At the r2SCAN meta-GGA level, tetragonal Ta5Ru4Rh (P4/mmm) shows a principal component of the electric field gradient at the rhodium site of -1.72 ×10²¹ V/m² and an asymmetry parameter η of the Rh EFG tensor of 0.00.

At the r²SCAN+rVV10 level, monoclinic BaLaAgTe3 (P21/m) shows a principal component of the electric field gradient at the silver site of 2.01 ×10²¹ V/m², an asymmetry parameter η of the Ag EFG tensor of 0.00, a principal component of the electric field gradient at the barium site of -2.52 ×10²¹ V/m², an asymmetry parameter η of the Ba EFG tensor of 0.60, a Ba quadrupolar coupling magnitude of 14.4 MHz and a highest zero-field quadrupole resonance frequency of the Ba nuclei of 7.62 MHz.